| Crystal | Symmetry | Functional | Result |
|---|---|---|---|
| Zr₅Sn₃C | No. 193 | r2SCAN | unit-cell volume (18 atoms) 364.3 Å³ |
| anti-B-sesquioxide-type trimagnesium dinitride | - | HSEsol | volume of the conventional unit cell 338.3 Å³; number of formula units Z 6 |
| ordered Ga₀.₃₇₅Al₀.₆₂₅As | No. 8 | PET-MAD-S 1.6+D3(BJ) (machine-learned potential) | cell volume V 721.1 Å³; number of atoms in the cell 32; volume per atom 22.53 Å³ |
| Bi₂In₂Te₅S | No. 6 | r2SCAN+D3(BJ) | unit cell volume (10 atoms) 315.2 Å³ |
| Cu3Au-type PtCu₃ | - | MEAM (force field) | unit-cell volume 50.87 Å³; number of formula units Z 1; volume per atom 12.72 Å³ |
| Hg₅Sb | No. 155 | PBEsol | cell volume (hexagonal axes, Z = 3) 433.4 Å³; volume per atom 24.08 Å³ |
| CsCl-type MgY | - | PBEsol | unit-cell volume (Z = 1) 53.08 Å³ |
| MoAl₅ | No. 189 | r2SCAN | cell volume V 91.68 Å³; number of formula units Z 1 |
| fcc copper | - | EAM (force field) | volume of the conventional unit cell 47.24 Å³; number of atoms in the cell 4 |
| Co₃PdSi₄ | No. 146 | PET-OMat-S (machine-learned potential) | cell volume V (hexagonal axes, Z = 3) 280.5 Å³ |
| NiIr₅ | No. 65 | PET-OMAD-S (machine-learned potential) | volume of the conventional unit cell 162.8 Å³; number of formula units Z 2 |
| Ba₂₃YBiTh₇S₅₆ | No. 8 | r2SCAN+rVV10 | volume of the conventional unit cell 4937 Å³; number of atoms in the cell 176 |